Computed values

Sr8PN2 in C2/m; r2SCAN+rVV10; energy of formation -0.6 eV/atom
LiRuBr₆ in R3̄; DFT-HSE06 (remark: not the ground state); energy of formation -0.6 eV/atom
Sr₄Au₅Ge₃ in Cm; DFT-r2SCAN; energy of formation -0.8 eV/atom
Zr2Ru5SnSi2 in P4/mbm; DFT-r2SCAN; energy of formation -0.7 eV/atom